Calculated properties

- CoPRu (space group Pnma): r²SCAN + spin-orbit coupling spin magnetisation 0.56 T
- Cr3MnTa2 (space group R-3m): r²SCAN + spin-orbit coupling magnetic anisotropy constant -7.08 MJ/m³, magnetic anisotropy energy -3.6 meV per magnetic atom
- BiGeO6Te (space group P-31c): r2SCAN mean Bader basin volume (Bi) 18.3 Å³, mean Bader basin volume (Ge) 6.2 Å³, mean Bader basin volume (Te) 11.5 Å³, mean Bader basin volume (O) 13.8 Å³
- NaOSbSr2 (space group P4/mmm): PBEsol elastic Debye temperature 326.5 K
- Ca2Ni3CuAs4 (space group P-4m2): r2SCAN resistivity times mean free path along worst axis 28.4 ×10⁻¹⁶ Ω m²
- CoCrF6 (space group P-1): HSE06 sizes of the largest moments within atomic spheres (Co) 3.23 μB, sizes of the largest moments within atomic spheres (Cr) 2.38 μB
- Ba6Br3IPt2 (space group C2/m): r²SCAN+rVV10 states at the Fermi level per eV per atom of its element (Ba 5d) 0.60, states at the Fermi level per eV per atom of its element (Pt 5d) 0.039, states at the Fermi level per eV per atom of its element (I 5p) 0.023, states at the Fermi level per eV per atom of its element (Br 4p) 0.048
- CdHg2MgTe4 (space group I-42m), missing cadmium atom, at the chemical potential limit most favorable to the defect: r²SCAN+rVV10 with HSE06 band edges formation energy with Fermi level at valence band top (charge +4) 1.85 eV, formation energy with Fermi level at valence band top (charge +3) 1.55 eV, formation energy with Fermi level at valence band top (charge +2) 1.32 eV, formation energy with Fermi level at valence band top (charge +1) 2.39 eV, formation energy with Fermi level at valence band top (charge 0) 1.48 eV, formation energy with Fermi level at valence band top (charge -2) 2.32 eV
- BrCl2Cs2Cu2I (space group Amm2): PET-MAD-S 1.6 (machine-learned potential) (remark: without LO-TO splitting) highest zone-center phonon 244 cm-1
- RhTi3W2 (space group P4/mmm): MS2 density of states within about 0.4 eV of the Fermi level 0.973 states/eV per atom
- Ca2Ga2Si (space group C2/m): r2SCAN interband ε2 (3 eV) 12, interband ε2 (5 eV) 6.7
- CaLaNi6Pd2B2 (space group P6/mmm): r2SCAN elastic constant (C11) 242 GPa, elastic constant (C12) 111 GPa, elastic constant (C13) 91.7 GPa, elastic constant (C33) 280 GPa, elastic constant (C44) 57.3 GPa
- As4Ga5P (space group Imm2): HISS+SOC calculated band gap 2.02 eV [observed: GaP0.2As0.8 (alloy, F-43m): band gap 1.65 eV (300 K, direct, electroreflectance)]
- Nb2ReS8Ta (space group Imm2), neutral missing sulfur atom (site 2 of 4), 24-atom simulation cell: BEEF-vdW density of states within about 0.4 eV of the Fermi level 0.269 states/eV per atom
- Mg2Pd2Sn (space group P4/mbm): r2SCAN resistivity times mean free path along worst axis 14.6 ×10⁻¹⁶ Ω m²
- Ge2PbSi5 (space group Pmm2), external pressure of 6 GPa: PBEsol reflectance at 589 nm 46.34 %, refractive index at 589 nm 5.088, refractive index at 193 nm 0.783, extinction coefficient at 193 nm 2.654